Simulation summary

Within DFT-HSE06, Al2 Cu3 Zn1 in P4/mmm is found to have a bulk elastic modulus of 117 GPa.